HSE12s predicts that Y2Au3Si in R-3m, No. 166 has a unit-cell volume (hexagonal axes, Z = 3) of 359.8 Å³ and a volume per atom of 19.99 Å³.
PET-OMat-S (machine-learned potential) gives Si7C in P-43m a unit-cell volume (Z = 1) of 140.2 Å³.
r²SCAN gives BiGaO4 in Cmmm, No. 65 a unit cell volume of 141.0 Å³ and a number of formula units Z of 2.
r2SCAN+rVV10 predicts that Rb3Y3NbS8 in R-3m, No. 166 has a cell volume (hexagonal axes) of 1240 Å³ and a number of formula units Z of 3.
r²SCAN gives TiAu5 in Cmmm, No. 65 a volume of the unit cell of 207.7 Å³ and a number of atoms in the cell of 12.
PET-OMat-S (machine-learned potential) gives Al3BNAs3 in P1, No. 1 a unit-cell volume (Z = 1) of 141.1 Å³ and a volume per atom of 17.63 Å³.
r²SCAN gives SrEuSe2 in P-3m1, No. 164 a unit cell volume of 121.8 Å³ and a number of atoms in the cell of 4.
r²SCAN predicts that HfNbC2 in R-3m, No. 166 has a unit cell volume (hexagonal axes, Z = 3) of 141.6 Å³.
SevenNet-l3i5+D3(BJ) (machine-learned potential) gives Na2La2Sn3O10 in I4/mmm a volume of the unit cell of 483.1 Å³ and a number of atoms in the cell of 34.
r2SCAN+rVV10 gives HgAs4 in P21/c a unit cell volume of 251.6 Å³, a number of atoms in the cell of 10 and a volume per atom of 25.16 Å³.
r²SCAN predicts that Cu4CdHgCl8 in Amm2, No. 38 has a unit cell volume (28 atoms) of 659.8 Å³ and a volume per atom of 23.56 Å³.
HISS+SOC gives PbCd2SSe2 in Imm2, No. 44 a cell volume V (12 atoms) of 366.7 Å³.
r²SCAN gives Li8Ti12B32I in R-3m a cell volume V (hexagonal axes, 159 atoms) of 1665 Å³.
GGA-PBEsol predicts that ordered Al0.75Ga0.25N in P-43m, No. 215 has a cell volume of 85.58 Å³, a number of atoms in the cell of 8 and a volume per atom of 10.70 Å³.
r²SCAN predicts that AlIn in P4/mmm, No. 123 has a unit-cell volume of 42.55 Å³, a number of formula units Z of 1 and a volume per atom of 21.27 Å³.
r²SCAN gives Sr2SnTe3 in C2/c, No. 15 a unit cell volume of 880.4 Å³, a number of atoms in the cell of 24 and a volume per atom of 36.68 Å³.